Simulation summary

YScSi2O7 [C2]; DFT-r2SCAN; unit cell volume (22 atoms) 267.3 Å³
rhombohedral Na₂ZnGaH₂ [No. 160]; DFT-r2SCAN; conventional cell volume (hexagonal axes) 302.6 Å³; number of formula units Z 3; volume per atom 16.81 Å³
cubic Rb₃TeH [No. 221]; DFT-PBEsol; unit cell volume (5 atoms) 169.8 Å³
orthorhombic GeSc₂Se₂Te₂ [No. 44]; PET-OMat-S (machine-learned potential); unit cell volume 376.2 Å³; number of atoms in the cell 14; volume per atom 26.87 Å³
Fr2TlBiCl6 [P21/c]; r2SCAN+rVV10; volume of the unit cell (20 atoms) 721.2 Å³; volume per atom 36.06 Å³
trigonal InGaAlP₃ [No. 156]; PBEsol+D3; conventional cell volume 261.0 Å³; number of formula units Z 2
orthorhombic Mo₆Ag [No. 69]; r2SCAN+D3(BJ)-ATM; unit cell volume 440.1 Å³; number of atoms in the cell 28
tetragonal Y₂PdPtGa₄Al₈ [No. 139]; DFT-r2SCAN; volume of the unit cell 579.5 Å³; number of formula units Z 2
Fe8Co [I4/mmm]; SevenNet-0 (machine-learned potential); cell volume 203.4 Å³; number of formula units Z 2
orthorhombic ordered Sr₀.₅Ca₀.₅F₂ [No. 31]; DFT-r2SCAN; unit cell volume (12 atoms) 163.1 Å³; volume per atom 13.59 Å³
orthorhombic WCrB [No. 71]; DFT-r2SCAN; cell volume 129.5 Å³; number of atoms in the cell 12
tetragonal Cd₂HgSSe₂ [No. 119]; DFT-HSE06; unit cell volume (12 atoms) 336.2 Å³; volume per atom 28.02 Å³
SrCuAs [P63/mmc]; DFT-HSE06; unit cell volume 135.3 Å³; number of formula units Z 2
rhombohedral Ta₂Co₃Cu [No. 166]; DFT-r2SCAN (remark: doubtful: the cells may be in different spin or electronic states, so their differences needn't come from the stated change); volume of the unit cell (hexagonal axes) 226.4 Å³; number of formula units Z 3
rhombohedral HfZr₂WCl₁₂ [No. 166]; DFT (LDA); unit cell volume (hexagonal axes, 48 atoms) 1358 Å³
cubic La₅Co₃Al₂ [No. 199]; DFT-PBE; cell volume V (Z = 4) 941.6 Å³; volume per atom 23.54 Å³